Computed values

1. Nb₂BeGe in P2₁/m: r2SCAN distance to the convex hull 0.0 meV/atom, cohesive energy per atom 5.64 eV per atom, density of states at the Fermi level 0.22 per eV per atom, bare Sommerfeld coefficient 2.08 mJ/(mol K²), ρ 7.55 g/cm³
2. Sr₂RhIr₃Ga₄ in P4̄m2: r2SCAN distance to the convex hull 35 meV/atom, cohesive energy per atom 4.84 eV per atom, density of states at the Fermi level 0.35 per eV per atom, bare Sommerfeld coefficient 8.3 mJ/(mol K²), ρ 9.90 g/cm³, energy of formation including the spin-orbit interaction -0.643 eV per atom
3. Si₀.₅₇Y₀.₂₇Al₀.₁₆O₁.₇₈ glass: r2SCAN+rVV10 (remark: a learned potential made the glass) phonon entropy at 300 K 1.89 k_B per atom, zero-point energy 91.7 meV/atom
4. Ca₃PdZn in P2₁/m: r2SCAN distance to the convex hull 36 meV/atom, cohesive energy per atom 2.76 eV per atom, density of states at the Fermi level 0.64 per eV per atom, bare Sommerfeld coefficient 7.60 mJ/(mol K²), ρ 3.55 g/cm³
5. YCoIn2 in Cmcm: r2SCAN distance to the convex hull 110 meV/atom, cohesive energy per atom 3.74 eV per atom, density of states at the Fermi level 0.62 per eV per atom, bare Sommerfeld coefficient 5.84 mJ/(mol K²), ρ 7.41 g/cm³
6. Nb₄V₂Si₅ in Ibam: a learned potential, harmonic, on a structure that the potential relaxed and DFT didn't edge ratio ν_high/ν_low of the lowest-lying vibrational band gap predicted by an ML potential (1 for a gapless spectrum) 1.02, vibrational zero-point energy calculated with a machine learning force field 49.1 meV/atom, vibrational entropy at 298 K from a machine-learning potential 251 J/(mol K)
7. Rh₂PtNiAl₄ in R3̄m, +1.5% [11̄00]/[0001] shear strain: PBEsol+DMFT γ 10.896 mJ/(mol K²)
8. Gd3Ru in Pnma: r2SCAN distance to the convex hull 0.0 meV/atom, cohesive energy per atom 4.82 eV per atom, density of states at the Fermi level 0.78 per eV per atom, bare Sommerfeld coefficient 7.32 mJ/(mol K²), ρ 8.69 g/cm³
9. ordered Ta₀.₅Nb₀.₅Sb₂ in Cm: r2SCAN distance to the convex hull 0.0 meV/atom, cohesive energy per atom 4.34 eV per atom, density of states at the Fermi level 0.11 per eV per atom, bare Sommerfeld coefficient 0.81 mJ/(mol K²), ρ 9.23 g/cm³, energy of formation including the spin-orbit interaction -0.249 eV per atom
10. Zr₂TaB₆ in P6/mmm: r2SCAN distance to the convex hull 13 meV/atom, cohesive energy per atom 7.22 eV per atom, density of states at the Fermi level 0.20 per eV per atom, bare Sommerfeld coefficient 4.23 mJ/(mol K²), ρ 8.03 g/cm³, energy of formation including the spin-orbit interaction -0.941 eV per atom
11. Fr2KZnF6 in Fm-3m: r2SCAN distance to the convex hull 0.0 meV/atom, density of states at the Fermi level 0.88 per eV per atom, bare Sommerfeld coefficient 20.7 mJ/(mol K²), ρ 5.84 g/cm³, energy of formation including the spin-orbit interaction -2.611 eV per atom
12. Co₆PtNi in Pmm2: PBEsol+DMFT γ 144.40 mJ/(mol K²)
13. Mg6ZrSn in Amm2: r2SCAN distance to the convex hull 115 meV/atom, cohesive energy per atom 2.45 eV per atom, density of states at the Fermi level 0.42 per eV per atom, bare Sommerfeld coefficient 7.92 mJ/(mol K²), ρ 3.33 g/cm³, energy of formation including the spin-orbit interaction -0.051 eV per atom
14. Ba2Ag3InGa4 in P-4m2: r2SCAN distance to the convex hull 49 meV/atom, cohesive energy per atom 3.00 eV per atom, density of states at the Fermi level 0.50 per eV per atom, bare Sommerfeld coefficient 11.7 mJ/(mol K²), ρ 6.87 g/cm³
15. Ba2Mg6PdGa in R-3m: r2SCAN distance to the convex hull 44 meV/atom, cohesive energy per atom 2.39 eV per atom, density of states at the Fermi level 0.44 per eV per atom, bare Sommerfeld coefficient 10.3 mJ/(mol K²), ρ 3.51 g/cm³
16. LaRh₆As₄ in P6̄m2: r2SCAN distance to the convex hull 17 meV/atom, cohesive energy per atom 5.12 eV per atom, density of states at the Fermi level 0.51 per eV per atom, bare Sommerfeld coefficient 13.2 mJ/(mol K²), ρ 10.01 g/cm³
17. Y₂Ga₃Si in Pmm2: r2SCAN, harmonic edge wavenumber ratio ν_high/ν_low for the first gap in the r2SCAN lattice vibration spectrum (1 in the absence of a gap) 1.13, zero-point energy (r2SCAN) 32.3 meV/atom, r2SCAN vibrational entropy at 298 K 201.6 J/(mol K)
18. Zr₄PdAg in P4/mmm: r2SCAN distance to the convex hull 0.0 meV/atom, cohesive energy per atom 5.25 eV per atom, density of states at the Fermi level 0.46 per eV per atom, bare Sommerfeld coefficient 6.48 mJ/(mol K²), ρ 7.75 g/cm³
19. Mn3Mo in Immm: PBEsol+DMFT γ 56.12 mJ/(mol K²)
20. Sc₂TaCo in Imm2: PBEsol+DMFT γ 10.072 mJ/(mol K²)
21. NiBi₂ in C2/m, uniaxial [001] strain of +1.6%: PBEsol+DMFT γ 3.741 mJ/(mol K²)
22. Mn₂Al in I4/mmm, -1% biaxial strain parallel to (110): PBEsol+DMFT γ 8.955 mJ/(mol K²)
23. Si₀.₃₄Te₀.₃Ga₀.₂Se₀.₁₆ glass: r2SCAN+rVV10 (remark: a learned potential made the glass) phonon entropy at 300 K 4.25 k_B per atom, zero-point energy 35.7 meV/atom
24. Fe5Ni4Si3 in Imm2, Imm2 order with 83% unlike pairs: PBEsol+DMFT γ 92.70 mJ/(mol K²)